First-principles data

When C18H8O2S2 [No. 14] is calculated with r2SCAN+rVV10, the convex hull distance ΔE_hull is 233 meV atom⁻¹, the cohesive energy is 5.67 eV per atom and the ρ_calc is 1.73 g cm⁻³.

When PI3 [No. 162] is calculated with r2SCAN+rVV10, the convex hull distance ΔE_hull is 52 meV atom⁻¹, the cohesive energy is 1.99 eV per atom, the ρ_calc is 4.85 g cm⁻³ and the formation energy per atom including spin-orbit coupling is -0.010 eV per atom. Experiment gives PI3 (P63) a formation enthalpy of -10.9 kcal/mol (298 K, relative to white phosphorus). Experiment gives PI3 (hexagonal, P63) a density of 4.18 g/cm³ (X-ray density).

When barium gallium tungsten oxide (BaGaWO5) [No. 15] is calculated with r2SCAN+U, the convex hull distance ΔE_hull is 92 meV atom⁻¹ and the ρ_calc is 6.80 g cm⁻³.

When Ba3Se2S [No. 71] is calculated with r2SCAN+rVV10, the convex hull distance ΔE_hull is 6 meV atom⁻¹, the cohesive energy is 4.93 eV per atom and the ρ_calc is 4.77 g cm⁻³.

When barium samarium iron oxide (BaSmFe2O5) [No. 123] is calculated with r2SCAN+U (remark: 4f levels left out), the convex hull distance ΔE_hull is 24 meV atom⁻¹, the ρ_calc is 6.75 g cm⁻³ and the net magnetic moment excluding 4f moments is 0.00 μB per formula unit.

When FeSi2O6 [No. 15] is calculated with r2SCAN+U+rVV10, the convex hull distance ΔE_hull is 95 meV atom⁻¹ and the ρ_calc is 3.24 g cm⁻³.

When C19H13Cl2NO2S [No. 2] is calculated with r2SCAN+rVV10, the convex hull distance ΔE_hull is 267 meV atom⁻¹, the cohesive energy is 5.17 eV per atom and the ρ_calc is 1.56 g cm⁻³.

When Rb2Ti(BO3)2 [R-3m] is calculated with r2SCAN, the convex hull distance ΔE_hull is 24 meV atom⁻¹, the cohesive energy is 5.92 eV per atom and the ρ_calc is 3.94 g cm⁻³.

When K2MnBr2F2 [I4/mmm] is calculated with r2SCAN+U, the convex hull distance ΔE_hull is 28 meV atom⁻¹ and the ρ_calc is 3.52 g cm⁻³.

We ran r2SCAN+U+rVV10 on MnF2·2H2O [No. 12] and found that its convex hull distance ΔE_hull is 6 meV atom⁻¹ and its ρ_calc is 2.70 g cm⁻³.

We ran r2SCAN+rVV10 on gold aluminum telluride (AuAlTe2) [No. 1] and found that its convex hull distance ΔE_hull is 56 meV atom⁻¹, its cohesive energy is 3.43 eV per atom, its ρ_calc is 6.51 g cm⁻³ and its formation energy per atom including spin-orbit coupling is -0.281 eV per atom.

When Ba5Ca4Mg2 intermetallic [No. 55] is calculated with r2SCAN, the convex hull distance ΔE_hull is 38 meV atom⁻¹, the cohesive energy is 1.99 eV per atom and the ρ_calc is 2.70 g cm⁻³.

We ran r2SCAN on Ag6ClF7 [R3] and found that its convex hull distance ΔE_hull is 40 meV atom⁻¹, its cohesive energy is 2.89 eV per atom and its ρ_calc is 6.25 g cm⁻³.

When francium zinc bromide (FrZnBr3) [No. 12] is calculated with r2SCAN+rVV10, the convex hull distance ΔE_hull is 0.0 meV atom⁻¹, the ρ_calc is 4.96 g cm⁻³ and the formation energy per atom including spin-orbit coupling is -1.455 eV per atom.

When Al2Am6SiS14 [No. 143] is calculated with r2SCAN, the convex hull distance ΔE_hull is 14 meV atom⁻¹, the cohesive energy is 4.58 eV per atom, the ρ_calc is 6.51 g cm⁻³ and the formation energy per atom including spin-orbit coupling is -1.708 eV per atom.

We ran r2SCAN+U on KCeP4O12 [No. 14] and found that its convex hull distance ΔE_hull is 0.0 meV atom⁻¹ and its ρ_calc is 3.27 g cm⁻³.

When C12H30I4N2 [No. 12] is calculated with r2SCAN+rVV10, the convex hull distance ΔE_hull is 84 meV atom⁻¹, the cohesive energy is 3.90 eV per atom, the ρ_calc is 2.21 g cm⁻³ and the formation energy per atom including spin-orbit coupling is -0.189 eV per atom.

When Ta3V(PO4)6 [No. 1] is calculated with r2SCAN+U, the convex hull distance ΔE_hull is 0.0 meV atom⁻¹, the ρ_calc is 4.03 g cm⁻³ and the formation energy per atom including spin-orbit coupling is -2.771 eV per atom.

When FeBrCl [No. 36] is calculated with r2SCAN+U+rVV10, the convex hull distance ΔE_hull is 10 meV atom⁻¹ and the ρ_calc is 4.02 g cm⁻³.

We ran r2SCAN+U on magnesium chromium tantalum oxide (Mg2CrTaO6) [No. 11] and found that its convex hull distance ΔE_hull is 101 meV atom⁻¹, its ρ_calc is 6.15 g cm⁻³ and its formation energy per atom including spin-orbit coupling is -2.895 eV per atom.

We ran r2SCAN on K2ReF8 [Pnma] and found that its convex hull distance ΔE_hull is 0.0 meV atom⁻¹, its cohesive energy is 4.22 eV per atom, its ρ_calc is 4.41 g cm⁻³ and its formation energy per atom including spin-orbit coupling is -2.732 eV per atom. When it is measured, the density is 4.35 g/cm³.

We ran r2SCAN+rVV10 on C14H14Cl2CuN2O [No. 4] and found that its convex hull distance ΔE_hull is 173 meV atom⁻¹, its cohesive energy is 4.91 eV per atom and its ρ_calc is 1.73 g cm⁻³.

We ran r2SCAN on Ti2GeO6 [No. 72] and found that its convex hull distance ΔE_hull is 119 meV atom⁻¹, its cohesive energy is 6.07 eV per atom and its ρ_calc is 2.83 g cm⁻³.

When ZnIn2TeSe3 [No. 1] is calculated with r2SCAN+rVV10, the convex hull distance ΔE_hull is 9 meV atom⁻¹, the cohesive energy is 3.17 eV per atom, the ρ_calc is 5.49 g cm⁻³ and the formation energy per atom including spin-orbit coupling is -0.660 eV per atom.

We ran r2SCAN+rVV10 on C20H12MnN2O4 [No. 15] and found that its convex hull distance ΔE_hull is 189 meV atom⁻¹, its cohesive energy is 5.54 eV per atom and its ρ_calc is 1.66 g cm⁻³.

When C18H12 [C2/c] is calculated with r2SCAN+rVV10, the convex hull distance ΔE_hull is 136 meV atom⁻¹, the cohesive energy is 5.55 eV per atom and the ρ_calc is 1.38 g cm⁻³.

When C2P4O4S4F4 [No. 13] is calculated with r2SCAN+rVV10, the convex hull distance ΔE_hull is 358 meV atom⁻¹, the cohesive energy is 4.31 eV per atom and the ρ_calc is 2.16 g cm⁻³.

We ran r2SCAN+U on rubidium thallium nickel fluoride (RbTl2Ni2F7) [No. 139] and found that its convex hull distance ΔE_hull is 0.0 meV atom⁻¹, its ρ_calc is 6.75 g cm⁻³ and its formation energy per atom including spin-orbit coupling is -2.301 eV per atom.

When Sr(SH)2 [No. 164] is calculated with r2SCAN+rVV10, the convex hull distance ΔE_hull is 41 meV atom⁻¹, the cohesive energy is 3.62 eV per atom and the ρ_calc is 2.36 g cm⁻³.

When CuSe3I [No. 166] is calculated with r2SCAN+rVV10, the convex hull distance ΔE_hull is 0.0 meV atom⁻¹, the cohesive energy is 2.85 eV per atom, the ρ_calc is 5.26 g cm⁻³ and the formation energy per atom including spin-orbit coupling is -0.109 eV per atom.

When C4H5N3S [No. 14] is calculated with r2SCAN+rVV10, the convex hull distance ΔE_hull is 316 meV atom⁻¹, the cohesive energy is 4.51 eV per atom and the ρ_calc is 1.53 g cm⁻³.

We ran r2SCAN on Eu2YbNbO6 [P21/c] and found that its convex hull distance ΔE_hull is 0.0 meV atom⁻¹, its cohesive energy is 6.32 eV per atom, its ρ_calc is 8.07 g cm⁻³ and its formation energy per atom including spin-orbit coupling is -3.344 eV per atom.